Calculated properties

According to MACE-MPA-0+D3(BJ) (machine-learned potential), ZnMgO2 in No. 166 has a conventional cell volume (hexagonal axes) of 232.0 Å³ and a number of atoms in the cell of 24.

According to MS2, HfC in P63/mmc has a cell volume V (Z = 2) of 52.17 Å³.

At the MACE-MPA-0 (machine-learned potential) level, Sn4Pt2Pd in No. 8 shows a cell volume (Z = 2) of 297.8 Å³.

According to DFT (r2SCAN), GaW3C2 in No. 194 has a cell volume of 148.7 Å³ and a number of atoms in the cell of 12.

At the DFT-PBEsol level, RuLaNa2O6 in No. 139 shows a unit-cell volume (20 atoms) of 295.0 Å³.

At the PET-OMAD-S (machine-learned potential) level, ZrCo2Si2 in No. 139 shows a unit cell volume of 131.4 Å³, a number of atoms in the cell of 10 and a volume per atom of 13.14 Å³.

According to PBE+U, CaCo11O16 in P-4m2 has a unit cell volume of 278.6 Å³, a number of atoms in the cell of 28 and a volume per atom of 9.950 Å³.

According to DFT (r2SCAN), tetragonal LaC2 has a unit cell volume (Z = 2) of 102.8 Å³.

According to DFT (r2SCAN), MgLi8 in No. 148 has a cell volume (hexagonal axes) of 559.4 Å³ and a number of atoms in the cell of 27.

According to rev-vdW-DF2, Mo3WSe2Te6 in No. 156 has a conventional cell volume (12 atoms) of 288.8 Å³.

According to MACE-MPA-0 (machine-learned potential), rock-salt TlBr has a conventional cell volume of 310.5 Å³, a number of atoms in the cell of 8 and a volume per atom of 38.81 Å³.

According to DFT (r2SCAN), Ta2ZrC3 in No. 12 has a unit cell volume (24 atoms) of 280.1 Å³ and a volume per atom of 11.67 Å³.